{"compound": "Sc2GaAlN4", "space_group": "P4/mmm, no. 123", "method": "PET-OMAD-S (machine-learned potential)", "cell volume [Å³]": 81.38, "number of formula units Z": 1}
{"compound": "La3As4", "space_group": "Fdd2, no. 43", "method": "r2SCAN+rVV10", "cell volume (Z = 8) [Å³]": 1511, "volume per atom [Å³]": 26.99}
{"compound": "Ti3ReSe8", "space_group": "P-3m1, no. 164", "method": "rev-vdW-DF2", "cell volume [Å³]": 253.0, "number of atoms in the cell": 12}
{"compound": "Hf3ZrO8", "space_group": "P-42m, no. 111", "method": "SevenNet-0 (machine-learned potential)", "cell volume [Å³]": 136.6, "number of atoms in the cell": 12}